Computed values

1. C$_4$H$_{12}$Br$_4$FeP (space group F-43m, No. 216), at 0.5 GPa: r2SCAN+D3(BJ) lattice parameter along the a axis 10.81 angstrom, crystallographic density D$_x$ 2.452 g cm⁻³, average nearest-neighbor distance 1.405 angstrom, shortest center-to-vertex distance in the Fe coordination polyhedron 2.339 angstrom, d$_{max}$ from Fe to its first coordination shell 2.339 angstrom, relative volume variation -5.016 %
2. HfTaSe4 (space group P-3m1): r2SCAN+D3(BJ) lattice parameter along the a axis 3.621 angstrom, lattice parameter c 12.43 angstrom, crystallographic density D$_x$ 7.947 g cm⁻³, average nearest-neighbor distance 2.627 angstrom, shortest center-to-vertex distance in the Se coordination polyhedron 2.616 angstrom, d$_{max}$ from Se to its first coordination shell 2.637 angstrom
3. Al$_3$As$_2$N (space group I-4m2, No. 119), -0.75% uniaxial strain along [110]: r²SCAN lattice parameter along the a axis 3.716 angstrom, lattice parameter c 15.35 angstrom, crystallographic density D$_x$ 3.835 g cm⁻³, average nearest-neighbor distance 2.211 angstrom, shortest center-to-vertex distance in the Al coordination polyhedron 2.037 angstrom, d$_{max}$ from Al to its first coordination shell 2.386 angstrom
4. CdS$_4$Sc$_2$ (space group Fd-3m, No. 227): AM05 lattice parameter along the a axis 10.693 angstrom [lab value: a = 10.733 Å (spinel)]
5. Al$_2$BGa$_4$P$_7$ (space group R3m, No. 160), $\mathrm{Zn_{Al}}$ (site 2 of 2), 1 in 6: r²SCAN lattice parameter along the a axis 3.770 angstrom, lattice parameter c 65.12 angstrom, average distance from the impurity site to the 4 nearest atoms 2.330 angstrom, ΔV$_{atom}$/V$_{atom}$ -0.319 %
6. As$_3$Ga$_7$N$_3$Sb (space group Imm2, No. 44), +1% uniaxial strain along [100]: r²SCAN lattice parameter along the a axis 3.704 angstrom, unit-cell parameter b 3.722 angstrom, lattice parameter c 36.68 angstrom, crystallographic density D$_x$ 5.758 g cm⁻³, average nearest-neighbor distance 2.221 angstrom, shortest center-to-vertex distance in the As coordination polyhedron 2.383 angstrom
7. cubic MgO$_4$Ti$_2$, -1.2% biaxial strain in the (111) plane: r²SCAN lattice parameter along the a axis 8.430 angstrom, crystallographic density D$_x$ 4.083 g cm⁻³, average nearest-neighbor distance 1.969 angstrom, shortest center-to-vertex distance in the Ti coordination polyhedron 2.041 angstrom, d$_{max}$ from Ti to its first coordination shell 2.045 angstrom, strain perpendicular to the (111) plane 1.225 % [lab value: unstrained MgO4Ti2 (spinel, Fd-3m): a = 8.474 Å (powder), density 4.05 g/cm³ (pycnometry)]
8. Ge$_2$MgRu$_2$ (space group P4/mbm, No. 127), $\mathrm{Pt_{Ru}}$, 1 in 12: r²SCAN lattice parameter along the a axis 7.167 angstrom, lattice parameter c 2.915 angstrom, average distance from the impurity site to the 6 nearest atoms 2.642 angstrom, ΔV$_{atom}$/V$_{atom}$ 0.815 %
9. cubic O$_3$Sc$_2$: vdW-DF-cx lattice parameter along the a axis 9.809 angstrom [lab value: a = 9.845 Å (cubic)]
10. Mo$_2$Te$_8$TiW (space group Imm2, No. 44), +1.2% uniaxial strain along [010]: r2SCAN+rVV10 lattice parameter along the a axis 3.577 angstrom, unit-cell parameter b 28.40 angstrom, lattice parameter c 6.235 angstrom, crystallographic density D$_x$ 7.574 g cm⁻³, average nearest-neighbor distance 2.733 angstrom, shortest center-to-vertex distance in the Mo coordination polyhedron 2.730 angstrom
11. SnHg3Se4 (space group Pmn21): HSE06 lattice parameter along the a axis 8.731 angstrom, unit-cell parameter b 7.573 angstrom, lattice parameter c 7.600 angstrom, crystallographic density D$_x$ 6.850 g cm⁻³, average nearest-neighbor distance 2.687 angstrom, minimum nearest-neighbour distance 2.650 angstrom
12. CaCuFeGe$_2$ (space group I-4m2, No. 119), +2.4% biaxial strain in the (001) plane: PBEsol (remark: not the ground state) lattice parameter along the a axis 4.153 angstrom, lattice parameter c 10.01 angstrom, crystallographic density D$_x$ 5.862 g cm⁻³, average nearest-neighbor distance 2.566 angstrom, shortest center-to-vertex distance in the Ca coordination polyhedron 3.206 angstrom, d$_{max}$ from Ca to its first coordination shell 3.252 angstrom